Q: What does QSGW with the vertex give for PbCN2 (Pnma)?
A: The band gap by QSGW with the vertex is 3.41 eV and the least direct gap by QSGW with the vertex is 3.82 eV.